First-principles data

We ran DFT-PBEsol on rhombohedral Mg2Hg3Zn2S7 (R3m, no. 160) and found that its unit cell volume (hexagonal axes) is 957.3 Å³, its number of formula units Z is 3 and its volume per atom is 22.79 Å³. We ran PET-OMat-S+D3(BJ) (machine-learned potential) on monoclinic InPS2Se2 (C2, no. 5) and found that its unit cell volume (12 atoms) is 304.8 Å³. When SrEuBr4 (P2/m) is calculated with r2SCAN+rVV10, the unit cell volume (Z = 1) is 210.9 Å³. We ran DFT-r2SCAN on RbK4AlO4 (Pmmn) and found that its unit cell volume (20 atoms) is 388.2 Å³. When tetragonal GeTiO4 (P-4m2, no. 115) is calculated with DFT-PBEsol, the unit cell volume (Z = 1) is 58.24 Å³ and the volume per atom is 9.707 Å³. We ran MACE-MPA-0 (machine-learned potential) on tetragonal MgZr2N3Cl (P4/mmm, no. 123) and found that its unit cell volume (7 atoms) is 97.26 Å³. When WAlGe (I4mm) is calculated with MS-B86bl, the unit cell volume is 90.12 Å³ and the number of atoms in the cell is 6. We ran SevenNet-l3i5 (machine-learned potential) on monoclinic CaGe2O5 and found that its unit cell volume (Z = 4) is 379.8 Å³ and its volume per atom is 11.87 Å³. We ran OFR2 on tetragonal HfAgSi2 (P4/nmm, no. 129) and found that its unit cell volume (8 atoms) is 131.0 Å³ and its volume per atom is 16.38 Å³. When PtSn4-type IrSn4 is calculated with PET-OMat-S (machine-learned potential), the unit cell volume is 474.6 Å³, the number of atoms in the cell is 20 and the volume per atom is 23.73 Å³. We ran SCAN on cubic Fe (Fm-3m, no. 225) (remark: doubtful) and found that its unit cell volume (4 atoms) is 39.23 Å³. We ran PET-OMat-S (machine-learned potential) on trigonal NaAgCl2 (P3m1, no. 156) and found that its unit cell volume is 270.9 Å³ and its number of formula units Z is 3. When VMn2 (I4/mmm) is calculated with HISS, the unit cell volume (Z = 2) is 67.43 Å³. When rhombohedral InGaSe2Te (R3m, no. 160) is calculated with PBE+D3(BJ), the unit cell volume (hexagonal axes) is 369.0 Å³, the number of formula units Z is 3 and the volume per atom is 24.60 Å³. We ran DFT-PBEsol on Ga2CO (R3m) and found that its unit cell volume (hexagonal axes) is 148.0 Å³, its number of atoms in the cell is 12 and its volume per atom is 12.33 Å³. We ran DFT-r2SCAN on orthorhombic CaAu3Ga2 (Cmmm, no. 65) and found that its unit cell volume (12 atoms) is 232.7 Å³ and its volume per atom is 19.39 Å³.